Simulation summary

Calculations on Cu4Au3Ga2 (#12) with r2SCAN yield an electric field gradient V_zz at Ga of -3.73 ×10²¹ V/m², a η_Q(Ga) of 0.06, a Ga quadrupolar coupling magnitude of 15.4 MHz and a Ga NQR frequency ν_NQR (highest line) of 7.71 MHz. Calculations on SrAuZn2Al (#44) with r2SCAN yield an electric field gradient V_zz at Sr of 3.19 ×10²¹ V/m², a η_Q(Sr) of 0.27, a Sr quadrupolar coupling magnitude of 23.5 MHz, a Sr NQR frequency ν_NQR (highest line) of 3.89 MHz, an electric field gradient V_zz at Al of -0.98 ×10²¹ V/m² and a η_Q(Al) of 0.18. Calculations on RbAgCeF6 (#149) with r2SCAN yield an electric field gradient V_zz at Rb of -0.50 ×10²¹ V/m², a η_Q(Rb) of 0.00, a Rb quadrupolar coupling magnitude of 1.60 MHz, a Rb NQR frequency ν_NQR (highest line) of 0.802 MHz, an electric field gradient V_zz at Ag of 2.72 ×10²¹ V/m² and a η_Q(Ag) of 0.00. Calculations on C19H11Cl2CuN3OS2 (#2) with r²SCAN+rVV10 yield an electric field gradient V_zz at Cu of -13.8 ×10²¹ V/m², a η_Q(Cu) of 0.04, a Cu quadrupolar coupling magnitude of 73.6 MHz, a Cu NQR frequency ν_NQR (highest line) of 36.8 MHz, an electric field gradient V_zz at O of 14.5 ×10²¹ V/m² and a η_Q(O) of 0.38. With r2SCAN, we obtain for Ni6RhPd (#123) an electric field gradient V_zz at Rh of -0.61 ×10²¹ V/m², a η_Q(Rh) of 0.00, an electric field gradient V_zz at Pd of -0.35 ×10²¹ V/m², a η_Q(Pd) of 0.00, a Pd quadrupolar coupling magnitude of 5.53 MHz and a Pd NQR frequency ν_NQR (highest line) of 1.66 MHz. Calculations on SrBiFeO4 (#11) with r²SCAN+U yield an electric field gradient V_zz at Sr of -7.48 ×10²¹ V/m², a η_Q(Sr) of 0.64, a Sr quadrupolar coupling magnitude of 55.2 MHz, a Sr NQR frequency ν_NQR (highest line) of 8.89 MHz, an electric field gradient V_zz at Bi of -55.6 ×10²¹ V/m² and a η_Q(Bi) of 0.07. With r2SCAN, we obtain for YRh2Ga (#166) an electric field gradient V_zz at Rh of -9.95 ×10²¹ V/m² and a η_Q(Rh) of 0.53. Calculations on TiNb3V (#11) with r2SCAN yield an electric field gradient V_zz at Ti of 0.33 ×10²¹ V/m², a η_Q(Ti) of 0.98, a Ti quadrupolar coupling magnitude of 1.98 MHz, a Ti NQR frequency ν_NQR (highest line) of 0.380 MHz, an electric field gradient V_zz at V of 0.59 ×10²¹ V/m² and a η_Q(V) of 0.98. With r2SCAN, we obtain for Ti2CrIr2CuAl2 (P-4m2) an electric field gradient V_zz at Al of 0.70 ×10²¹ V/m², a η_Q(Al) of 0.97, an Al quadrupolar coupling magnitude of 2.49 MHz and an Al NQR frequency ν_NQR (highest line) of 0.663 MHz. Calculations on KNaPbF6 (P-31c) with r2SCAN yield an electric field gradient V_zz at K of -0.135 ×10²¹ V/m², a η_Q(K) of 0.00, a K quadrupolar coupling magnitude of 0.197 MHz, a K NQR frequency ν_NQR (highest line) of 0.098 MHz, an electric field gradient V_zz at Na of 0.44 ×10²¹ V/m² and a η_Q(Na) of 0.00. Calculations on FePd4In (#12) with r2SCAN yield an electric field gradient V_zz at Fe of -1.53 ×10²¹ V/m², a η_Q(Fe) of 0.52, an electric field gradient V_zz at In of -3.33 ×10²¹ V/m², a η_Q(In) of 0.73, an In quadrupolar coupling magnitude of 62.2 MHz and an In NQR frequency ν_NQR (highest line) of 9.90 MHz. With r2SCAN, we obtain for MnAuGa (#71) an electric field gradient V_zz at Mn of -1.02 ×10²¹ V/m², a η_Q(Mn) of 0.92, a Mn quadrupolar coupling magnitude of 8.11 MHz, a Mn NQR frequency ν_NQR (highest line) of 2.17 MHz, an electric field gradient V_zz at Ga of 8.82 ×10²¹ V/m² and a η_Q(Ga) of 0.29.